First-principles data

At the r²SCAN+rVV10 level, Rb7O2Cl3 (space group I4/mmm) shows an average volume of rubidium atoms by Bader partitioning of 29.1 Å³, an average volume of oxygen atoms by Bader partitioning of 19.2 Å³ and an average volume of chlorine atoms by Bader partitioning of 42.8 Å³. At the DFT-r2SCAN level, SnGeO4 (space group I41md) shows an average volume of tin atoms by Bader partitioning of 9.6 Å³, an average volume of germanium atoms by Bader partitioning of 6.3 Å³ and an average volume of oxygen atoms by Bader partitioning of 12.1 Å³. According to r²SCAN+U, RhCu2TeO6 (space group P-1) has an average volume of copper atoms by Bader partitioning of 12.3 Å³, an average volume of rhodium atoms by Bader partitioning of 12.1 Å³, an average volume of tellurium atoms by Bader partitioning of 9.6 Å³ and an average volume of oxygen atoms by Bader partitioning of 12.9 Å³. At the r²SCAN+rVV10 level, SbPO2F6 (space group P-1) shows an average volume of antimony atoms by Bader partitioning of 8.3 Å³, an average volume of phosphorus atoms by Bader partitioning of 2.6 Å³, an average volume of oxygen atoms by Bader partitioning of 15.2 Å³ and an average volume of fluorine atoms by Bader partitioning of 15.6 Å³. At the DFT-r2SCAN level, LaCo2AsN (space group Cmcm) shows an average volume of lanthanum atoms by Bader partitioning of 18.6 Å³, an average volume of cobalt atoms by Bader partitioning of 11.9 Å³, an average volume of arsenic atoms by Bader partitioning of 18.5 Å³ and an average volume of nitrogen atoms by Bader partitioning of 12.1 Å³. At the DFT-r2SCAN level, Zr3Rh2Cu (space group Cmmm) shows an average volume of zirconium atoms by Bader partitioning of 14.2 Å³, an average volume of rhodium atoms by Bader partitioning of 22.5 Å³ and an average volume of copper atoms by Bader partitioning of 17.8 Å³. According to r²SCAN+rVV10, C3N3Cl3 (space group C2/c) has an average volume of carbon atoms by Bader partitioning of 5.8 Å³, an average volume of nitrogen atoms by Bader partitioning of 15.1 Å³ and an average volume of chlorine atoms by Bader partitioning of 28.9 Å³. At the DFT-r2SCAN level, Ti3Ru2Pd (space group P4/mmm) shows an average volume of titanium atoms by Bader partitioning of 9.5 Å³, an average volume of ruthenium atoms by Bader partitioning of 20.0 Å³ and an average volume of palladium atoms by Bader partitioning of 20.3 Å³. At the DFT-r2SCAN level, K4Na2Pd(HIO6)2·8H2O (space group P-1) shows an average volume of potassium atoms by Bader partitioning of 20.1 Å³, an average volume of sodium atoms by Bader partitioning of 8.5 Å³, an average volume of palladium atoms by Bader partitioning of 18.5 Å³, an average volume of hydrogen atoms by Bader partitioning of 1.7 Å³, an average volume of iodine atoms by Bader partitioning of 8.7 Å³ and an average volume of oxygen atoms by Bader partitioning of 17.0 Å³. According to r²SCAN+rVV10, C13H18BrNO2 (space group P2_1) has an average volume of carbon atoms by Bader partitioning of 9.0 Å³, an average volume of hydrogen atoms by Bader partitioning of 5.7 Å³, an average volume of oxygen atoms by Bader partitioning of 17.7 Å³, an average volume of nitrogen atoms by Bader partitioning of 10.5 Å³ and an average volume of bromine atoms by Bader partitioning of 41.5 Å³. At the DFT-r2SCAN level, Nd3Si2O8Cl (space group C2/c) shows an average volume of neodymium atoms by Bader partitioning of 16.3 Å³, an average volume of silicon atoms by Bader partitioning of 2.7 Å³, an average volume of oxygen atoms by Bader partitioning of 14.3 Å³ and an average volume of chlorine atoms by Bader partitioning of 28.5 Å³. According to r²SCAN+rVV10, Bi2YbCaRb2 (space group P-4m2) has an average volume of rubidium atoms by Bader partitioning of 34.9 Å³, an average volume of calcium atoms by Bader partitioning of 17.0 Å³, an average volume of ytterbium atoms by Bader partitioning of 22.8 Å³ and an average volume of bismuth atoms by Bader partitioning of 69.6 Å³. At the DFT-r2SCAN level, BaCu2Zn5 (space group Immm) shows an average volume of barium atoms by Bader partitioning of 26.1 Å³, an average volume of copper atoms by Bader partitioning of 16.4 Å³ and an average volume of zinc atoms by Bader partitioning of 17.7 Å³. At the DFT-r2SCAN level, Ta3GeB2 (space group P6_3/mmc) shows an average volume of tantalum atoms by Bader partitioning of 13.1 Å³, an average volume of germanium atoms by Bader partitioning of 19.4 Å³ and an average volume of boron atoms by Bader partitioning of 12.0 Å³. At the DFT-r2SCAN level, ScCdNaF6 (space group P4_2nm) shows an average volume of sodium atoms by Bader partitioning of 8.1 Å³, an average volume of cadmium atoms by Bader partitioning of 14.6 Å³, an average volume of scandium atoms by Bader partitioning of 8.2 Å³ and an average volume of fluorine atoms by Bader partitioning of 16.1 Å³. According to DFT-r2SCAN, Fe2Sc3Ge3 (space group Cmcm) has an average volume of scandium atoms by Bader partitioning of 11.9 Å³, an average volume of iron atoms by Bader partitioning of 15.8 Å³ and an average volume of germanium atoms by Bader partitioning of 23.1 Å³.